Calculated properties

When O8 P2 Sr1 V1 Zn1 (P-1) is calculated with r²SCAN+U, the formation energy from the elements is -2.65 eV/atom.

When Tl3Mg2Cl7 (Cmmm) is calculated with r²SCAN+rVV10, the effective mass of holes in the c direction is 0.75 m0, the m_h* along a is 1.4 m0 and the m*_h,b is 3.1 m0.